Simulation summary

DFT (r2SCAN) gives ClO₂SbSr in Cmcm a vibrational entropy (50 K) of 14.0 J/(mol K), a vibrational entropy (100 K) of 45.5 J/(mol K), a vibrational entropy (200 K) of 99.5 J/(mol K), a vibrational entropy (298 K) of 139.5 J/(mol K), a vibrational entropy (600 K) of 219.5 J/(mol K) and a vibrational entropy (1000 K) of 281.5 J/(mol K). DFT (r2SCAN) predicts that Al₃BMgO₉Si in Pnma has a vibrational entropy (50 K) of 3 J/(mol K), a vibrational entropy (100 K) of 24 J/(mol K), a vibrational entropy (200 K) of 94 J/(mol K), a vibrational entropy (298 K) of 172 J/(mol K), a vibrational entropy (600 K) of 366 J/(mol K) and a vibrational entropy (1000 K) of 538 J/(mol K).